Calculated properties

With PET-OMat-S (machine-learned potential), we obtain for hexagonal CuYP [P-6m2] a unit cell volume of 52.95 Å³ and a number of atoms in the cell of 3.
With r²SCAN, we obtain for tetragonal ZnPt4Ca3 [I4/mmm] a unit cell volume (16 atoms) of 298.7 Å³.
With r2SCAN+rVV10, we obtain for triclinic Sc2Si5Sb3 [P-1] a unit cell volume of 1911 Å³, a number of atoms in the cell of 80 and a volume per atom of 23.89 Å³.
Calculations on monoclinic Ba4PIBr2 [P2/m] with r2SCAN+rVV10 yield a unit cell volume of 297.8 Å³ and a number of formula units Z of 1.
With PET-OMat-S (machine-learned potential), we obtain for cubic Hf3N4 (hafnium(IV) nitride) [I-43d] a unit cell volume (Z = 4) of 434.5 Å³ and a volume per atom of 15.52 Å³.
Calculations on tetragonal Cu2CoSrO4 [P4/mmm] with HSE06 yield a unit cell volume (8 atoms) of 108.4 Å³.
With r²SCAN, we obtain for ullmannite-type PdSbTe a unit cell volume of 288.7 Å³, a number of formula units Z of 4 and a volume per atom of 24.06 Å³.
Calculations on orthorhombic Pt2EuLa [Amm2] with r²SCAN yield a unit cell volume of 198.2 Å³ and a number of formula units Z of 2.
With PET-MAD-S 1.6 (machine-learned potential), we obtain for monoclinic Hg3SSe2 [Cc] a unit cell volume of 684.4 Å³ and a number of formula units Z of 4.
With r²SCAN, we obtain for Cs2Te4O9 [I-42d] a unit cell volume of 2405 Å³, a number of atoms in the cell of 120 and a volume per atom of 20.04 Å³.
With HSE06, we obtain for Cd4BeSeTe4 [R3m] a unit cell volume (hexagonal axes, Z = 3) of 941.4 Å³.
With vdW-DF-C09, we obtain for SrAl6Zn4 [P-6m2] a unit cell volume (11 atoms) of 197.5 Å³.
With r2SCAN+U+rVV10, we obtain for rhombohedral RhCrCl6 [R3] a unit cell volume (hexagonal axes, Z = 3) of 526.1 Å³ and a volume per atom of 21.92 Å³.
With WC, we obtain for trigonal Cu2Mg2Ba3As4 [P-3m1] a unit cell volume of 278.2 Å³, a number of formula units Z of 1 and a volume per atom of 25.29 Å³.
Calculations on K2PoTeO6 [Fm-3m] with r²SCAN yield a unit cell volume (Z = 4) of 565.6 Å³.
With PET-OMAD-S (machine-learned potential), we obtain for Mg2Zn3S4Te [R3m] a unit cell volume (hexagonal axes, 30 atoms) of 666.4 Å³.
With r²SCAN, we obtain for orthorhombic Cu3Ni [Pmmm] a unit cell volume of 44.52 Å³ and a number of formula units Z of 1.
With LDA, we obtain for Ga5Al3Sb3As5 [P3m1] a unit cell volume (16 atoms) of 391.0 Å³.
Calculations on monoclinic GeSeS [P21/c] with r²SCAN yield a unit cell volume of 1461 Å³ and a number of formula units Z of 16.
Calculations on trigonal ZrSi2C3 [P3m1] with r²SCAN yield a unit cell volume of 147.4 Å³ and a number of formula units Z of 2.
With MS-B86bl, we obtain for rhombohedral In3As2 [R-3m] a unit cell volume (hexagonal axes) of 366.0 Å³ and a number of atoms in the cell of 15.
With HSEsol, we obtain for monoclinic TaCuO3 [C2/m] a unit cell volume of 547.2 Å³ and a number of formula units Z of 8.
With r²SCAN, we obtain for monoclinic NbAl2O5 [P21/c] a unit cell volume (32 atoms) of 309.1 Å³.
Calculations on palmierite-type Ba3Nb2O8 [R-3m] with r²SCAN yield a unit cell volume (hexagonal axes) of 679.8 Å³, a number of formula units Z of 3 and a volume per atom of 17.43 Å³.